DFT results

MoNi14Rh in Amm2 was studied in r2SCAN, where its average Bader volume per Mo atom equals 12.5 Å^3, its average Bader volume per Ni atom equals 10.8 Å^3 and its average Bader volume per Rh atom equals 14.2 Å^3.
Al3La2Rh2 in C2/m was studied in r2SCAN, where its ρλ figure of merit along the worst transport axis equals 25.6 ×10⁻¹⁶ Ω m².
Within r²SCAN+rVV10 with HSE06 band edges, Si at the Al position (Si_Al) in AlIn2Sb3 in I-4m2 is found to have a no. of unpaired e⁻ (charge +1) of 0.00 and a no. of unpaired e⁻ (charge 0) of 1.
Within PBEsol+DMFT at 600 K, FeLi2MgO4 in C222_1 (double counting: following, bands: pbesol, kelvin: 600) is found to have a magnetic-ion share of the DMFT DOS at the gap edge where that share is smaller (0 if gapless or if a wide band sets the gap) of 38 %.